| compound | system | method | energy relative to the unstrained cell [meV/atom] | mean in-plane stress, positive in tension [GPa] |
|---|---|---|---|---|
| rhombohedral AlLaO3 | (10-10)-plane biaxial strain: +2.4%, cell clamped out of plane | r2SCAN | 16.41 | 10.25 |